Calculated properties

Formula & Symmetry & Functional & Result \\
\hline
LaNi$_{4}$Au$_{8}$ & I4/mmm, no. 139 & r²SCAN & states at the Fermi level per eV per atom of its element (La 5d) 0.22; states at the Fermi level per eV per atom of its element (La 4f) 0.060; states at the Fermi level per eV per atom of its element (Ni 3d) 0.95; states at the Fermi level per eV per atom of its element (Au 5d) 0.093 \\
Sc$_{4}$Rh$_{2}$PtGa & R$\bar{3}$m, no. 166 & r²SCAN & states at the Fermi level per eV per atom of its element (Sc 3d) 0.34; states at the Fermi level per eV per atom of its element (Rh 4d) 0.51; states at the Fermi level per eV per atom of its element (Pt 5d) 0.23; states at the Fermi level per eV per atom of its element (Ga 4s) 0.061; states at the Fermi level per eV per atom of its element (Ga 4p) 0.45 \\
Sr$_{2}$Pd$_{6}$Ge$_{3}$ & P$\bar{6}$2m, no. 189 & r²SCAN & states at the Fermi level per eV per atom of its element (Sr 4d) 0.24; states at the Fermi level per eV per atom of its element (Pd 4d) 0.25; states at the Fermi level per eV per atom of its element (Ge 4s) 0.030; states at the Fermi level per eV per atom of its element (Ge 4p) 0.56 \\
NbPd$_{2}$Au$_{2}$ & C2/m, no. 12 & r²SCAN & states at the Fermi level per eV per atom of its element (Nb 4d) 0.93; states at the Fermi level per eV per atom of its element (Pd 4d) 0.20; states at the Fermi level per eV per atom of its element (Au 5d) 0.080 \\
MgMo$_{2}$Ir$_{3}$ & P4/mmm, no. 123 & r²SCAN & states at the Fermi level per eV per atom of its element (Mo 4d) 0.75; states at the Fermi level per eV per atom of its element (Ir 5d) 0.51 \\
Y$_{2}$Pt$_{3}$AgGe$_{4}$ & P$\bar{4}$m2, no. 115 & r²SCAN & states at the Fermi level per eV per atom of its element (Y 4d) 0.61; states at the Fermi level per eV per atom of its element (Pt 5d) 0.30; states at the Fermi level per eV per atom of its element (Ag 4d) 0.093; states at the Fermi level per eV per atom of its element (Ge 4s) 0.097; states at the Fermi level per eV per atom of its element (Ge 4p) 0.33 \\
Ca$_{2}$CuGe$_{3}$ & P6/mmm, no. 191 & r²SCAN & states at the Fermi level per eV per atom of its element (Ca 3d) 0.31; states at the Fermi level per eV per atom of its element (Cu 3d) 0.059; states at the Fermi level per eV per atom of its element (Ge 4s) 0.010; states at the Fermi level per eV per atom of its element (Ge 4p) 0.22 \\
tetragonal Ru2PrP2 & I4/mmm & r²SCAN & states at the Fermi level per eV per atom of its element (Pr 5d) 0.50; states at the Fermi level per eV per atom of its element (Ru 4d) 0.39; states at the Fermi level per eV per atom of its element (P 3p) 0.20 \\